Calculated properties

Task: estimate the r²SCAN result for MgGa2O4 (space group P4122) (remark: signs depend on the cell's orientation).
Answer: r41 0.02 pm/V

Task: estimate the r²SCAN result for Zn2WMoN4 (space group P-6m2) (remark: signs depend on the cell's orientation).
Answer: r22 0.11 pm/V

Task: estimate the r²SCAN and r²SCAN+rVV10 result for BiInS3 (space group Ama2) (remark: signs depend on the cell's orientation).
Answer: r33 8.49 pm/V, r51 -5.85 pm/V, r13 -4.11 pm/V, r23 -1.95 pm/V and r42 0.37 pm/V

Q: What does r²SCAN give for ZrAsO4 (space group Cm) (remark: signs depend on the cell's orientation)?
A: The r51 is -0.65 pm/V, the r42 is 0.54 pm/V, the r23 is -0.26 pm/V and the r21 is 0.19 pm/V.

Task: estimate the r²SCAN result for GeSiS4 (space group I-4) (remark: signs depend on the cell's orientation).
Answer: r63 -3.63 pm/V, r41 -3.54 pm/V, r13 1.48 pm/V and r51 0.96 pm/V

Q: What does r²SCAN give for CsLaP4O12 (space group P21) (remark: signs depend on the cell's orientation)?
A: The r43 is 1.79 pm/V, the r32 is 1.02 pm/V, the r12 is -0.38 pm/V, the r41 is 0.28 pm/V, the r22 is -0.24 pm/V and the r63 is 0.11 pm/V.

Task: estimate the r²SCAN and r²SCAN+rVV10 result for BaAg2ZrS4 (space group I222) (remark: signs depend on the cell's orientation).
Answer: r52 6.49 pm/V, r63 5.04 pm/V and r41 4.96 pm/V

Q: What does r²SCAN give for BaTeF6 (space group Fdd2) (remark: signs depend on the cell's orientation)?
A: The r33 is 2.53 pm/V, the r42 is 1.67 pm/V, the r23 is 0.53 pm/V, the r51 is 0.41 pm/V and the r13 is 0.07 pm/V.

Q: What does r²SCAN and r²SCAN+rVV10 give for NbOCl3 (space group P-421m) (remark: signs depend on the cell's orientation)?
A: The r63 is -0.63 pm/V and the r41 is -0.47 pm/V.

Task: estimate the r²SCAN result for Zn3Al2Se6 (space group R3) (remark: signs depend on the cell's orientation).
Answer: r33 -1.87 pm/V, r51 1.13 pm/V, r13 0.98 pm/V, r11 0.60 pm/V, r41 0.14 pm/V and r22 -0.05 pm/V

Task: estimate the r²SCAN result for Ca4SbAsO (space group I4mm) (remark: signs depend on the cell's orientation).
Answer: r13 1.55 pm/V, r51 0.33 pm/V and r33 -0.27 pm/V

Task: estimate the r²SCAN result for Ca4Al6O12(SO4) (space group I-4) (remark: signs depend on the cell's orientation).
Answer: r63 0.78 pm/V, r41 0.72 pm/V, r13 -0.53 pm/V and r51 -0.17 pm/V